{"compound": "TiSnSe4", "space_group": "P2/m", "method": "r2SCAN+rVV10", "46 component of the elastic stiffness tensor in Voigt notation [GPa]": -0.5}
{"compound": "BaPt₄Ga₆", "space_group": "P6̄m2", "method": "DFT (r2SCAN)", "11 component of the elastic stiffness tensor in Voigt notation [GPa]": 179, "12 component of the elastic stiffness tensor in Voigt notation [GPa]": 84.7, "13 component of the elastic stiffness tensor in Voigt notation [GPa]": 110, "33 component of the elastic stiffness tensor in Voigt notation [GPa]": 167, "44 component of the elastic stiffness tensor in Voigt notation [GPa]": 52.0}
{"compound": "Sr₄Cu₂Fe₃O₈Se₂", "space_group": "I4/mmm", "method": "DFT (r2SCAN)", "11 component of the elastic stiffness tensor in Voigt notation [GPa]": 159, "12 component of the elastic stiffness tensor in Voigt notation [GPa]": 96.7, "13 component of the elastic stiffness tensor in Voigt notation [GPa]": 48.7, "33 component of the elastic stiffness tensor in Voigt notation [GPa]": 106, "44 component of the elastic stiffness tensor in Voigt notation [GPa]": 49.8, "66 component of the elastic stiffness tensor in Voigt notation [GPa]": 78.2}
{"compound": "MgAgIn", "space_group": "P6̄2m", "method": "DFT (r2SCAN)", "11 component of the elastic stiffness tensor in Voigt notation [GPa]": 113, "12 component of the elastic stiffness tensor in Voigt notation [GPa]": 43.8, "13 component of the elastic stiffness tensor in Voigt notation [GPa]": 43.7, "33 component of the elastic stiffness tensor in Voigt notation [GPa]": 73.4, "44 component of the elastic stiffness tensor in Voigt notation [GPa]": 3.4}
{"compound": "MgPd2Zn", "space_group": "P4/mmm", "method": "DFT (r2SCAN)", "11 component of the elastic stiffness tensor in Voigt notation [GPa]": 201, "12 component of the elastic stiffness tensor in Voigt notation [GPa]": 75.4, "13 component of the elastic stiffness tensor in Voigt notation [GPa]": 110, "33 component of the elastic stiffness tensor in Voigt notation [GPa]": 149, "44 component of the elastic stiffness tensor in Voigt notation [GPa]": 77.1, "66 component of the elastic stiffness tensor in Voigt notation [GPa]": 53.5}
{"compound": "SI₂O₆", "space_group": "C2/c", "method": "r2SCAN+rVV10", "44 component of the elastic stiffness tensor in Voigt notation [GPa]": 8.6, "55 component of the elastic stiffness tensor in Voigt notation [GPa]": 8.3, "66 component of the elastic stiffness tensor in Voigt notation [GPa]": 46.0, "15 component of the elastic stiffness tensor in Voigt notation [GPa]": 1.2, "25 component of the elastic stiffness tensor in Voigt notation [GPa]": 2.0, "35 component of the elastic stiffness tensor in Voigt notation [GPa]": 0.7}
{"compound": "BiSnF7", "space_group": "P21/c", "method": "DFT (r2SCAN)", "46 component of the elastic stiffness tensor in Voigt notation [GPa]": -19.6}
{"compound": "Ag₂ScAlO₄", "space_group": "P3̄m1", "method": "DFT (r2SCAN)", "11 component of the elastic stiffness tensor in Voigt notation [GPa]": 239, "12 component of the elastic stiffness tensor in Voigt notation [GPa]": 84.4, "13 component of the elastic stiffness tensor in Voigt notation [GPa]": 79.8, "33 component of the elastic stiffness tensor in Voigt notation [GPa]": 428, "44 component of the elastic stiffness tensor in Voigt notation [GPa]": 13.2, "14 component of the elastic stiffness tensor in Voigt notation [GPa]": -1.7}
{"compound": "Co5Ga6", "space_group": "Immm", "method": "DFT (r2SCAN)", "11 component of the elastic stiffness tensor in Voigt notation [GPa]": 281, "12 component of the elastic stiffness tensor in Voigt notation [GPa]": 114, "13 component of the elastic stiffness tensor in Voigt notation [GPa]": 60.4, "22 component of the elastic stiffness tensor in Voigt notation [GPa]": 245, "23 component of the elastic stiffness tensor in Voigt notation [GPa]": 114, "33 component of the elastic stiffness tensor in Voigt notation [GPa]": 273}
{"compound": "La₂AlSn", "space_group": "P2₁/m", "method": "DFT (r2SCAN)", "11 component of the elastic stiffness tensor in Voigt notation [GPa]": 105, "12 component of the elastic stiffness tensor in Voigt notation [GPa]": 26.1, "13 component of the elastic stiffness tensor in Voigt notation [GPa]": 38.3, "22 component of the elastic stiffness tensor in Voigt notation [GPa]": 106, "23 component of the elastic stiffness tensor in Voigt notation [GPa]": 34.4, "33 component of the elastic stiffness tensor in Voigt notation [GPa]": 89.2}
{"compound": "Ce2NCl2F", "space_group": "Ibam", "method": "r2SCAN+U", "44 component of the elastic stiffness tensor in Voigt notation [GPa]": 28.5, "55 component of the elastic stiffness tensor in Voigt notation [GPa]": 35.3, "66 component of the elastic stiffness tensor in Voigt notation [GPa]": 26.0}
{"compound": "Eu₅Pt₂", "space_group": "C2/c", "method": "DFT (r2SCAN)", "46 component of the elastic stiffness tensor in Voigt notation [GPa]": -0.8}
{"compound": "NaCaLaF₆", "space_group": "P3", "method": "DFT (r2SCAN)", "11 component of the elastic stiffness tensor in Voigt notation [GPa]": 123, "12 component of the elastic stiffness tensor in Voigt notation [GPa]": 49.5, "13 component of the elastic stiffness tensor in Voigt notation [GPa]": 56.4, "33 component of the elastic stiffness tensor in Voigt notation [GPa]": 140, "44 component of the elastic stiffness tensor in Voigt notation [GPa]": 44.3, "14 component of the elastic stiffness tensor in Voigt notation [GPa]": -1.5}
{"compound": "CeAg₃F₇", "space_group": "Cm", "method": "DFT (r2SCAN)", "11 component of the elastic stiffness tensor in Voigt notation [GPa]": 80.8, "12 component of the elastic stiffness tensor in Voigt notation [GPa]": 46.6, "13 component of the elastic stiffness tensor in Voigt notation [GPa]": 42.3, "22 component of the elastic stiffness tensor in Voigt notation [GPa]": 53.6, "23 component of the elastic stiffness tensor in Voigt notation [GPa]": 42.1, "33 component of the elastic stiffness tensor in Voigt notation [GPa]": 74.0}
{"compound": "BeSeO3·H2O", "space_group": "P212121", "method": "DFT (r2SCAN)", "11 component of the elastic stiffness tensor in Voigt notation [GPa]": 32.1, "12 component of the elastic stiffness tensor in Voigt notation [GPa]": 4.7, "13 component of the elastic stiffness tensor in Voigt notation [GPa]": 27.8, "22 component of the elastic stiffness tensor in Voigt notation [GPa]": 82.9, "23 component of the elastic stiffness tensor in Voigt notation [GPa]": 9.7, "33 component of the elastic stiffness tensor in Voigt notation [GPa]": 70.1}
{"compound": "WO₃", "space_group": "P2₁/c", "method": "DFT (r2SCAN)", "46 component of the elastic stiffness tensor in Voigt notation [GPa]": -0.3}
{"compound": "SnW3(PO4)6", "space_group": "P1", "method": "r2SCAN+U", "45 component of the elastic stiffness tensor in Voigt notation [GPa]": 1.1, "46 component of the elastic stiffness tensor in Voigt notation [GPa]": 1.2, "56 component of the elastic stiffness tensor in Voigt notation [GPa]": -5.8}
{"compound": "WCoB", "space_group": "Pnma", "method": "DFT (r2SCAN)", "11 component of the elastic stiffness tensor in Voigt notation [GPa]": 604, "12 component of the elastic stiffness tensor in Voigt notation [GPa]": 271, "13 component of the elastic stiffness tensor in Voigt notation [GPa]": 188, "22 component of the elastic stiffness tensor in Voigt notation [GPa]": 557, "23 component of the elastic stiffness tensor in Voigt notation [GPa]": 240, "33 component of the elastic stiffness tensor in Voigt notation [GPa]": 654}
{"compound": "Sc₆Ru₅Ag", "space_group": "Immm", "method": "DFT (r2SCAN)", "44 component of the elastic stiffness tensor in Voigt notation [GPa]": 47.3, "55 component of the elastic stiffness tensor in Voigt notation [GPa]": 79.5, "66 component of the elastic stiffness tensor in Voigt notation [GPa]": 46.7}
{"compound": "Nd₂NiO₄", "space_group": "Cmce", "method": "r2SCAN+U", "44 component of the elastic stiffness tensor in Voigt notation [GPa]": 73.4, "55 component of the elastic stiffness tensor in Voigt notation [GPa]": 107, "66 component of the elastic stiffness tensor in Voigt notation [GPa]": 68.0}
{"compound": "TiFeCo2Ir2Ga2", "space_group": "P-4m2", "method": "DFT (r2SCAN)", "11 component of the elastic stiffness tensor in Voigt notation [GPa]": 362, "12 component of the elastic stiffness tensor in Voigt notation [GPa]": 101, "13 component of the elastic stiffness tensor in Voigt notation [GPa]": 176, "33 component of the elastic stiffness tensor in Voigt notation [GPa]": 284, "44 component of the elastic stiffness tensor in Voigt notation [GPa]": 127, "66 component of the elastic stiffness tensor in Voigt notation [GPa]": 50.0}
{"compound": "TiGeSi", "space_group": "C2/c", "method": "DFT (r2SCAN)", "44 component of the elastic stiffness tensor in Voigt notation [GPa]": 74.0, "55 component of the elastic stiffness tensor in Voigt notation [GPa]": 101, "66 component of the elastic stiffness tensor in Voigt notation [GPa]": 106, "15 component of the elastic stiffness tensor in Voigt notation [GPa]": 1.5, "25 component of the elastic stiffness tensor in Voigt notation [GPa]": -4.7, "35 component of the elastic stiffness tensor in Voigt notation [GPa]": -5.8}
{"compound": "Ag₂Al₂Te₃Se", "space_group": "C2", "method": "r2SCAN+rVV10", "46 component of the elastic stiffness tensor in Voigt notation [GPa]": -0.9}
{"compound": "Ir₂CuZn₅", "space_group": "I4/mmm", "method": "DFT (r2SCAN)", "11 component of the elastic stiffness tensor in Voigt notation [GPa]": 292, "12 component of the elastic stiffness tensor in Voigt notation [GPa]": 89.8, "13 component of the elastic stiffness tensor in Voigt notation [GPa]": 145, "33 component of the elastic stiffness tensor in Voigt notation [GPa]": 239, "44 component of the elastic stiffness tensor in Voigt notation [GPa]": 87.3, "66 component of the elastic stiffness tensor in Voigt notation [GPa]": 41.6}